PBE run on orthorhombic VNbN2 [Pmm2, no. 25] finished: unit cell volume (4 atoms) = 39.32 Å³
r2SCAN run on orthorhombic Fe8Ge2Si9 [Cmmm, no. 65] finished: unit-cell volume = 901.4 Å³, number of atoms in the cell = 76
PET-MAD-S 1.6 (machine-learned potential) run on orthorhombic SnPd2 [Pnma, no. 62] finished: unit cell volume (Z = 4) = 202.1 Å³, volume per atom = 16.84 Å³
HSE06 run on tetragonal CoRbO2 [I-42d, no. 122] finished: unit cell volume (Z = 4) = 260.3 Å³
AM05 run on tetragonal RuCoSrGe2 [I-4m2, no. 119] finished: volume of the conventional unit cell = 178.8 Å³, number of atoms in the cell = 10
revPBE run on zinc-blende GaN [F-43m, no. 216] finished: unit cell volume = 98.71 Å³, number of formula units Z = 4, volume per atom = 12.34 Å³
MACE-MPA-0 (machine-learned potential) run on FeMgO2 [C2/m] (remark: not the ground state) finished: volume of the unit cell = 82.83 Å³, number of formula units Z = 2
r2SCAN run on orthorhombic Pd3S [Cmcm, no. 63] finished: volume of the unit cell (Z = 4) = 252.5 Å³
SevenNet-0 (machine-learned potential) run on tetragonal CrAs [I4_1md, no. 109] finished: volume of the unit cell = 128.6 Å³, number of atoms in the cell = 8
r2SCAN run on triclinic CsC4O3N2H4I [P-1, no. 2] finished: volume of the conventional unit cell = 474.6 Å³, number of formula units Z = 2
r²SCAN+SOC run on trigonal SrBa [P-3m1, no. 164] finished: volume of the conventional unit cell = 245.2 Å³, number of formula units Z = 2, volume per atom = 61.31 Å³
r²SCAN+rVV10 run on orthorhombic PdK2S2 [Immm, no. 71] finished: conventional cell volume = 236.5 Å³, number of atoms in the cell = 10, volume per atom = 23.65 Å³
r²SCAN+rVV10 run on post-perovskite Al2O3 finished: volume of the unit cell = 162.4 Å³, number of atoms in the cell = 20
HSE06 run on tetragonal CdHg4TeSe4 [I-4m2, no. 119] finished: conventional cell volume = 610.2 Å³, number of formula units Z = 2, volume per atom = 30.51 Å³
PBEsol run on tetragonal Al5NbTi2 [I4/mmm, no. 139] finished: unit-cell volume (16 atoms) = 250.7 Å³
r²SCAN+D3(BJ) run on rhombohedral ZrTi3S8 [R-3m, no. 166] finished: unit cell volume (hexagonal axes) = 741.7 Å³, number of atoms in the cell = 36